Computed values

W3Fe3C (Fd-3m)
functional: GGA-PBE
volume of the conventional unit cell (112 atoms): 1350 Å³

orthorhombic Ba2 N2 O7 Ti5 (Fmm2, #42)
functional: r²SCAN
volume of the conventional unit cell: 1555 Å³
number of atoms in the cell: 128
volume per atom: 12.15 Å³

Cu2ThSe4 (Cccm)
functional: r2SCAN+rVV10
volume of the conventional unit cell: 631.7 Å³
number of formula units Z: 4

L12 ErPt₃
functional: revPBE+D3
volume of the conventional unit cell: 65.44 Å³
number of atoms in the cell: 4
volume per atom: 16.36 Å³

rhombohedral Ag3 Pd2 (R-3m, #166)
functional: EAM (force field)
volume of the conventional unit cell (hexagonal axes): 239.6 Å³
number of atoms in the cell: 15

MgSnO2 (P4mm)
functional: MACE-MPA-0+D3(BJ) (machine-learned potential)
volume of the conventional unit cell (Z = 1): 68.53 Å³

YScN2 (I41/amd)
functional: LDA
volume of the conventional unit cell: 199.4 Å³
number of formula units Z: 4
volume per atom: 12.46 Å³

orthorhombic Cu3 Pt1 Y4 (Pmm2, #25)
functional: r2SCAN+rVV10
volume of the conventional unit cell (8 atoms): 171.6 Å³

orthorhombic S5 Ta2 (Cmmm, #65)
functional: SevenNet-0 (machine-learned potential)
remark: doubtful: it relaxed to a cell whose proportions differ from the given one's by over 8%
volume of the conventional unit cell: 348.7 Å³
number of atoms in the cell: 14

Mg6Te5Se (C2/m)
functional: r2SCAN+SOC
volume of the conventional unit cell: 608.5 Å³
number of atoms in the cell: 24

hexagonal Be2 I1 La2 (P6₃/mmc, #194)
functional: GGA-PBE
volume of the conventional unit cell: 256.5 Å³
number of atoms in the cell: 10

tetragonal Au1 Bi1 Br6 (P4₂/m, #84)
functional: r2SCAN+rVV10
volume of the conventional unit cell: 494.1 Å³
number of atoms in the cell: 16
volume per atom: 30.88 Å³

trigonal Co2 Ni1 Ru1 (P3m1, #156)
functional: GGA-PBEsol
volume of the conventional unit cell: 44.97 Å³
number of formula units Z: 1
volume per atom: 11.24 Å³

tetragonal Al1 Ge1 Os1 Ta1 (P4/nmm, #129)
functional: r²SCAN
volume of the conventional unit cell (8 atoms): 119.9 Å³

monoclinic Ag9 Au1 Ge1 In1 (Pm, #6)
functional: GGA-PBEsol
volume of the conventional unit cell: 204.9 Å³
number of atoms in the cell: 12

cubic Hf1 N8 Si5 (F-43m, #216)
functional: GFN1-xTB (tight binding)
volume of the conventional unit cell: 541.5 Å³
number of formula units Z: 4
volume per atom: 9.670 Å³

orthorhombic Cu1 Pd1 Sr1 (Imma, #74)
functional: r²SCAN
volume of the conventional unit cell (12 atoms): 232.9 Å³

monoclinic Al4 Ge1 Ni1 Ru4 (Cm, #8)
functional: r²SCAN
volume of the conventional unit cell (20 atoms): 259.7 Å³

monoclinic Fe1 O6 Ta2 (C2/m, #12)
functional: GGA-PBEsol
volume of the conventional unit cell (18 atoms): 219.1 Å³
volume per atom: 12.17 Å³

Ca4AsP11 (P1)
functional: MACE-MPA-0 (machine-learned potential)
volume of the conventional unit cell: 363.7 Å³
number of formula units Z: 1

cubic F3 Ga1 Rb1 (Fm-3m, #225)
functional: r²SCAN
volume of the conventional unit cell: 668.0 Å³
number of formula units Z: 8
volume per atom: 16.70 Å³

monoclinic H1 O8 V3 (P2₁/m, #11)
functional: r2SCAN+rVV10
volume of the conventional unit cell: 262.8 Å³
number of formula units Z: 2

B3 BeS
functional: BLYP
volume of the conventional unit cell: 119.4 Å³
number of atoms in the cell: 8

tetragonal La2 Mn1 Pt3 Sb4 (P-4m2, #115)
functional: r²SCAN
volume of the conventional unit cell (10 atoms): 231.7 Å³